When monoclinic Ba$_2$PdPt$_2$ [C2/c] is calculated with DFT (r2SCAN), the mean interband ε2 from 800 to 2500 nm is 22.
We ran DFT (r2SCAN) on tetragonal Co$_2$FeAl [P4/mmm] and found that its volume is 11.4 Å³ per atom.
When monoclinic Pb$_2$OsO$_6$ [P2$_1$/c] is calculated with DFT (r2SCAN), the states at the Fermi level per eV per atom of its element (Pb 6s) is 0.001, the states at the Fermi level per eV per atom of its element (Pb 6p) is 0.004, the states at the Fermi level per eV per atom of its element (Os 5d) is 0.035 and the states at the Fermi level per eV per atom of its element (O 2p) is 0.004.
We ran DFT (r2SCAN) on tetragonal SrMg$_2$ZnSi [I4mm] and found that its interband ε2 (3 eV) is 13 and its interband ε2 (5 eV) is 4.7.
When a (10$\bar{1}$0)-oriented surface of trigonal Mg$_4$Rh$_2$Ag$_3$ [P$\bar{3}$m1] (15.4 Å film) is calculated with DFT (PBEsol), the surface energy is 1.54 J/m².
When cubic HoZn [Pm$\bar{3}$m] is calculated with DFT (r2SCAN), the resistivity at 300 K is 46.0 μΩ cm.
We ran DFT (r2SCAN) on Rb5Na3S4 [Pm] and found that its static permittivity is 8.7.
When electrons in the conduction band of monoclinic Na$_2$Sn(C$_2$O$_4$)$_2$ [C2/c] is calculated with r²SCAN + SOC, the highest power factor over relaxation time (300 K) is 7.1 ×10¹⁰ W/(m K² s), the highest power factor over relaxation time (600 K) is 9.1 ×10¹⁰ W/(m K² s) and the highest power factor over relaxation time (900 K) is 9.1 ×10¹⁰ W/(m K² s).
When tetragonal VAl$_2$ [I4$_1$/amd] is calculated with DFT (r2SCAN), the volume is 14.4 Å³ per atom.
When hole transport in tetragonal ordered CuGa$_{0.5}$Al$_{0.5}$Te$_2$ [I$\bar{4}$] is calculated with HSE06 + SOC, the Seebeck coefficient at 600 K (doping 1e+18 per cm³) is 541 μV/K, the Seebeck coefficient at 600 K (doping 1e+19 per cm³) is 345 μV/K, the Seebeck coefficient at 600 K (doping 1e+20 per cm³) is 166 μV/K and the Seebeck coefficient at 600 K (doping 1e+21 per cm³) is 62 μV/K.
When tetragonal ordered Mn$_2$FeSn$_{0.5}$Si$_{0.5}$ [P$\bar{4}$m2] is calculated with DFT (r2SCAN), the volume is 13.9 Å³ per atom.
When cubic Cs$_2$B$_{12}$H$_{12}$ [Fm$\bar{3}$] is calculated with DFT (r2SCAN), the electron Frohlich coupling is 3.24, the electron polaron binding is 56 meV, the electron polaron mass is 1.1 m_e and the mean longitudinal polar phonon is 17 meV.